{"compound": "EuMgCdAs2", "space_group": "P3m1", "method": "r2SCAN meta-GGA", "unit cell volume [Å³]": 123.1, "number of formula units Z": 1, "volume per atom [Å³]": 24.62}
{"compound": "Sc2CoNi3Si4 (scandium cobalt nickel silicide)", "space_group": "#115", "method": "r2SCAN meta-GGA", "cell volume V (Z = 1) [Å³]": 137.0}
{"compound": "SnTi3C2Se2", "space_group": "#156", "method": "MS-PBEl", "cell volume V [Å³]": 124.5, "number of formula units Z": 1, "volume per atom [Å³]": 15.56}
{"compound": "NdP5 (neodymium phosphide)", "space_group": "#11", "method": "r2SCAN meta-GGA", "cell volume (Z = 2) [Å³]": 259.2, "volume per atom [Å³]": 21.60}
{"compound": "Y-Fe-Bi compound Y6FeBi2", "space_group": "#189", "method": "MACE-MPA-0 (machine-learned potential)", "unit cell volume [Å³]": 253.6, "number of formula units Z": 1}
{"compound": "scheelite CaWO4", "method": "DFT (PBEsol)", "unit cell volume (Z = 4) [Å³]": 306.6}
{"compound": "wurtzite InP", "space_group": "P63mc", "method": "r2SCAN meta-GGA", "unit-cell volume (4 atoms) [Å³]": 102.9}
{"compound": "Ba7Hf4O15", "space_group": "I4/mmm", "method": "r2SCAN+rVV10", "unit-cell volume (52 atoms) [Å³]": 843.4}